DFT results

Within TASK, MgGa2GeO6 (No. 148) is found to have an optical absorption threshold at 10 per micron of 6.377 eV, a reflectance at 589 nm of 7.159 %, a 589 nm refractive index of 1.731, an extinction coefficient at 589 nm of 0.000, a 193 nm refractive index of 2.023 and an extinction coefficient at 193 nm of 0.161. Within DFT (r2SCAN), SrNb2O6 (Pmma) is found to have an optical absorption threshold at 10 per micron of 3.548 eV, a reflectance at 589 nm of 17.33 %, a 589 nm refractive index of 2.426, an extinction coefficient at 589 nm of 0.000, a 193 nm refractive index of 1.583 and an extinction coefficient at 193 nm of 1.048. CaMgPN3 (No. 8) (1 + 1 superlattice) was studied in RS-DDH, where its optical absorption threshold at 10 per micron equals 5.743 eV, its reflectance at 589 nm equals 11.23 %, its 589 nm refractive index equals 2.008, its extinction coefficient at 589 nm equals 0.000, its 193 nm refractive index equals 2.626 and its extinction coefficient at 193 nm equals 0.372. Within DFT (r2SCAN), Nb2MoO8 (No. 35) is found to have an optical absorption threshold at 10 per micron of 2.932 eV, a reflectance at 589 nm of 20.41 %, a 589 nm refractive index of 2.648, an extinction coefficient at 589 nm of 0.001, a 193 nm refractive index of 1.343 and an extinction coefficient at 193 nm of 1.185. Within DFT-LDA, AlSb (No. 136) is found to have an optical absorption threshold at 10 per micron of 2.031 eV, a reflectance at 589 nm of 42.17 %, a 589 nm refractive index of 4.628, an extinction coefficient at 589 nm of 0.584, a 193 nm refractive index of 0.644 and an extinction coefficient at 193 nm of 2.171. In the lab, AlSb (F-43m) shows a refractive index of 3.2 (optical region). Within GW (G0W0@PBEsol), Zn2SeS (Pmc21) is found to have an optical absorption threshold at 10 per micron of 4.155 eV, a reflectance at 589 nm of 18.49 %, a 589 nm refractive index of 2.509, an extinction coefficient at 589 nm of 0.000, a 193 nm refractive index of 2.612 and an extinction coefficient at 193 nm of 1.850. ordered CdS0.8Se0.2 (No. 87) was studied in HSE03, where its optical absorption threshold at 10 per micron equals 3.012 eV, its reflectance at 589 nm equals 25.88 %, its 589 nm refractive index equals 3.071, its extinction coefficient at 589 nm equals 0.007, its 193 nm refractive index equals 1.607 and its extinction coefficient at 193 nm equals 1.974. Within DFT (r2SCAN), AgSnTlS3 (No. 63) (-0.8% biaxial strain in the (001) plane) is found to have an optical absorption threshold at 10 per micron of 1.833 eV, a reflectance at 589 nm of 37.03 %, a 589 nm refractive index of 3.996, a 193 nm refractive index of 1.507 and an extinction coefficient at 193 nm of 1.791. Within evGW0@r²SCAN, coesite (SiO2) (No. 15) (-1% biaxial strain in the (100) plane) is found to have an optical absorption threshold at 10 per micron of 10.93 eV, a reflectance at 589 nm of 4.079 %, a 589 nm refractive index of 1.506, an extinction coefficient at 589 nm of 0.000, a 193 nm refractive index of 1.573 and an extinction coefficient at 193 nm of 0.000. In experiments on unstrained SiO2 (coesite, C2/c), the refractive index is 1.6 (at 589 nm). SrN6 (No. 11) (+1.5% uniaxial strain along [100]) was studied in hybrid DFT (HSE06), where its optical absorption threshold at 10 per micron equals 5.619 eV, its reflectance at 589 nm equals 10.09 %, its 589 nm refractive index equals 1.931, its extinction coefficient at 589 nm equals 0.000, its 193 nm refractive index equals 3.194 and its extinction coefficient at 193 nm equals 1.488.